Calculated properties

AgBS2 in I-42d
functional: r2SCAN
remark: signs depend on the cell's orientation
Pockels coefficient r41: -2.21 pm/V
Pockels coefficient r63: -1.53 pm/V